Calculated properties

WC predicts that cubic BiPd2Y in No. 225 has a density of states within about 0.4 eV of the Fermi energy of 0.345 states/eV per atom.
PBEsol predicts that ZnAgIn2Al6 in Amm2 has a calculated density of 4.889 g/cm3, a mean nearest-neighbour distance of 2.659 angstrom, a unit-cell edge length a of 5.665 angstrom, a length of lattice vector b of 5.678 angstrom, a unit-cell parameter c of 11.93 angstrom and a mean interatomic distance between zinc and its 5 nearest neighbouring atoms of 2.589 angstrom.
r²SCAN gives tetragonal ScGeO in No. 129 a G of 51 GPa and a Young's modulus (Y) of 131 GPa.
r²SCAN predicts that monoclinic monocalcium aluminate in No. 11 has a one-dimensional rms displacement of Ca atoms at 0 K of 0.045 angstrom, a one-dimensional rms displacement of Al atoms at 0 K of 0.041 angstrom and a one-dimensional rms displacement of O atoms at 0 K of 0.049 angstrom.
SevenNet-l3i5 (machine-learned potential) predicts that cubic ZnLa2Ge in No. 225 has a Voigt–Reuss–Hill shear modulus of 18.62 GPa, a modulus of elasticity (Hill average) of 50.45 GPa, a c11 of 71.96 GPa, a c12 of 50.78 GPa, a c44 of 27.17 GPa and a polycrystalline Poisson's ratio ν (Hill average) of 0.355.
r2SCAN+rVV10 predicts that the monoclinic In3CuSb2Te2(11-3) surface in No. 8 has an E_surf of 0.51 J m⁻².
r²SCAN gives orthorhombic tellurium dioxide in No. 46 an average Te Bader charge of 2.45 e and an average O Bader charge of -1.22 e.
r²SCAN gives cubic AlRhFeTi in No. 216 a first-order pressure coefficient of the electronic gap of 3.1 meV/GPa, a calculated hydrostatic deformation potential of the gap (dE_g/dlnV) of -0.66 eV, a calculated derivative of the smallest direct gap with respect to ln V of -0.79 eV and an inverse volume compressibility of 212 GPa.
r²SCAN predicts that Ba3Pd2Au3 in Cmcm has a small-sphere absorption in water over the 400–700 nm range of 23 μm²/μm³ and a small-sphere absorption in water over the 700–1350 nm range of 9.3 μm²/μm³.
r²SCAN gives monoclinic Mn5MgSe6 in No. 12 (at T = 300 K) a third-order anharmonic force in classically sampled thermal configurations as a percent of the harmonic force of 24 and a percent 4-phonon contribution to τ⁻¹ of heat-carrying phonons of 18.
r2SCAN+rVV10 predicts that a HZO(001) (P-1) [baddeleyite (001)]/calcium carbonate (10-14) (R-3c) junction has an ideal work of separation of 1.36 J m⁻², a shortest film–substrate distance of 2.13 angstrom and an interface dipole Δ of 0.64 eV.
r²SCAN predicts that Au3TaSe2Te2 in Cmm2 has a CBM effective mass of 0.25 m_0.